AlMn₄Mo [No. 216] by r2SCAN → real part of the dielectric function at 633 nm 6.5, imaginary part of the relative permittivity at 633 nm 31
CsNaN₂H₄ [No. 154] by r2SCAN shifted to the HSE06 gap → photon energy at which the direct absorption coefficient reaches 1 μm⁻¹ 3.52 eV, calculated blueshift of the absorption onset from the bandgap 0.21 eV, photon energy at which the direct absorption coefficient reaches 10 μm⁻¹ 5.13 eV, α_direct at λ = 589 nm 0.00 per μm, photovoltaic efficiency limit of a 0.5 μm film from direct optical transitions 1.1 %
SnHgTl₂Te₄ [No. 121] by r2SCAN+rVV10 (remark: without LO-TO splitting) → top zone-centre optical mode 186 cm⁻¹
CuNi9O10 [P-1] by r2SCAN+U shifted to the HSE06 gap → principal refractive index at 589 nm (46° from a) 2.18, refractive index (589 nm, 18° from c) 2.23, refractive index n at 24° from [010] (λ = 589 nm) 2.33
manganese antimonate (MnSb₂O₆) [No. 162], at 300 kelvin by r2SCAN+U → median group velocity of heat-carrying phonons along the direction of lowest thermal conductivity 1.9 km s⁻¹, median relaxation time of heat-carrying phonons along the lowest-κ direction 12 ps
AlGaY [No. 12] by r2SCAN → g(EF) 0.50 per eV per atom
NaScGe2O6 [C2/c], electrons by HSE06+SOC → S at carrier concentration 1e+18 cm⁻³ and T = 600 K -487 μV/K, S at carrier concentration 1e+19 cm⁻³ and T = 600 K -292 μV/K, S at carrier concentration 1e+20 cm⁻³ and T = 600 K -120 μV/K
Zr3GaC [Cmcm] by SevenNet-0 (machine-learned potential) → formation enthalpy -0.7 eV atom⁻¹
MnZnY₂O₆ [No. 14] by r2SCAN+U → stiffness coefficient c11 289 GPa, stiffness coefficient c12 140 GPa, stiffness coefficient c13 131 GPa, stiffness coefficient c22 294 GPa, stiffness coefficient c23 152 GPa, stiffness coefficient c33 275 GPa
ZrGeSSe₃ [No. 36], two-dimensional (2D) nanosheet, number of layers: 1 by SG4 → E_vac − E_CBM 4.0 eV
Mn₇CoLa₈O₂₄ [No. 221] by r2SCAN+U → number of 3d electrons per manganese atom in filled states 4.9, normalized first moment of the occupied Mn 3d projected density of states about EF -4.73 eV, number of 2p electrons per oxygen atom in filled states 5.0, normalized first moment of the occupied O 2p projected density of states about EF -4.67 eV
Ca3CrN3 [P63/m], (10-11) surface, no spin by r2SCAN → work function Φ 2.8 eV